Compound	Symmetry	Case	Method	Remark	Result
YPt3B(100) surface	P4mm	terminated by half a layer of YPt over Pt2B	r2SCAN	-	surface energy γ 2.0 J m-2
LaMg10Pd2	Fmmm	-	r2SCAN	-	cell volume per atom 22 Å^3/atom
Pb5Bi2OSe	P4/mmm	-	r2SCAN	-	density of electronic states g(E) within roughly 0.2 eV on either side of the Fermi level 0.189 states/eV per atom; Voigt–Reuss–Hill shear modulus 19.77 GPa; Hill Young's modulus EH 52.45 GPa; elastic stiffness constant C11 86.40 GPa; elastic stiffness constant C12 30.51 GPa; elastic stiffness constant C13 29.99 GPa
AgCdInS3	Cm	-	HSE06 + SOC	-	σ/τ in the direction of maximum conductivity at zero doping and T = 900 K 0.0044 ×10¹⁸ per Ω m s; undoped conductivity-to-relaxation-time ratio in the second most conductive principal direction at 900 K 0.0029 ×10¹⁸ per Ω m s; undoped σ/τ along the least conducting axis at 900 K 0.0026 ×10¹⁸ per Ω m s
Sr4CaMg5	P4/mmm	-	r2SCAN	-	bulk modulus B0 22 GPa
C2H3KN8O2	P-1	-	r²SCAN+rVV10	-	electron effective mass 2.70 mₑ
K2PuBr4Cl2	C2/m	-	r²SCAN+U	-	computed smallest direct band-gap energy Eg,dir 1.51 eV; computed electronic band gap Eg with SOC included 1.60 eV
La3RuC4	C2/m	-	r2SCAN	-	EFG tensor eigenvalue Vzz for Ru -22.2 ×10²¹ V/m²; asymmetry parameter of the electric field gradient at Ru 0.04; magnitude of CQ(Ru) 246 MHz; highest Ru NQR frequency 73.9 MHz
MnAlCrO4	Imma	-	r²SCAN+U	-	second-order elastic constant C11 302 GPa; second-order elastic constant C12 103 GPa; second-order elastic constant C13 143 GPa; second-order elastic constant C22 334 GPa; second-order elastic constant C23 173 GPa; second-order elastic constant C33 264 GPa
CuMn2O4 (copper manganite)	Imma	-	r²SCAN+U	-	ΔEf -1.6 eV per atom
Hf8C3P2N3	P-3m1	-	r2SCAN	-	ρλ product along the least favorable axis 168 ×10⁻¹⁶ Ω m²
AuAlS2	Pccm	-	LDA	doubtful: it relaxed to a cell whose proportions differ from the given one's by over 8%; without LO-TO splitting	top zone-centre optical mode 519 1/cm
YbYS3	Cmcm	-	r2SCAN	-	m*_DOS (electrons) 10 mₑ; conduction band effective density of states Nc at 300 K 7.9e+20 cm^-3; splitting between the lowest CB and the next like-spin CB 0.00 eV; hole eff. mass 2.0 mₑ; hole density-of-states effective mass 3.4 mₑ; NV (300 K) 1.6e+20 cm^-3
La5In4Sn	P4/mmm	-	r2SCAN	-	intraband plasma frequency 2.93 eV; rms band velocity at the Fermi level 3.81 ×10⁵ m/s; ρλ 30.0 ×10⁻¹⁶ Ω m²; lowest Drude plasma frequency 2.86 eV; Drude plasma energy (maximum over directions) 2.97 eV; ρλ product along the best axis 26.7 ×10⁻¹⁶ Ω m²
Ce2NiN2	I4/mmm	-	r2SCAN	-	optical absorption per unit volume of a small spherical particle in water between 400 and 700 nm 19 μm²/μm³; optical absorption per unit volume of a small spherical particle in water between 700 and 1350 nm 7.4 μm²/μm³
Y3Cu4Ag2	C2/m	-	r2SCAN	-	optical absorption per unit volume of a small spherical particle in water between 400 and 700 nm 31 μm²/μm³; optical absorption per unit volume of a small spherical particle in water between 700 and 1350 nm 3.4 μm²/μm³